First-principles data

Q: What does DFT (r2SCAN) give for Mg3 S2 Se1 (Cm)?
A: The cell volume V is 569.4 Å³, the number of atoms in the cell is 24 and the volume per atom is 23.73 Å³.

Task: estimate the DFT (r2SCAN) result for Be1 Mg3 O4 (Cm).
Answer: cell volume V 167.2 Å³, number of formula units Z 2 and volume per atom 10.45 Å³

Task: estimate the PET-OMAD-S (machine-learned potential) result for As1 Cd1 Cs1 (P4/nmm).
Answer: cell volume V (Z = 2) 183.0 Å³

Task: estimate the PET-MAD-S 1.6 (machine-learned potential) result for Au1 In1 Sn1 (R-3m).
Answer: cell volume V (hexagonal axes) 442.6 Å³ and number of atoms in the cell 18

Task: estimate the r²SCAN+U result for Ag2Cu3Cl8 (C2/m).
Answer: cell volume V 582.9 Å³ and number of formula units Z 2

Q: What does DFT (r2SCAN) give for Li3 Mg2 Pa1 Se6 (C2/m)?
A: The cell volume V is 514.1 Å³ and the number of formula units Z is 2.

Q: What does DFT (r2SCAN) give for inverse Heusler Mn2NiGa (F-43m)?
A: The cell volume V (16 atoms) is 218.1 Å³.

Task: estimate the r²SCAN+rVV10 result for KSbTeSe (P3m1).
Answer: cell volume V (Z = 1) 128.3 Å³ and volume per atom 32.07 Å³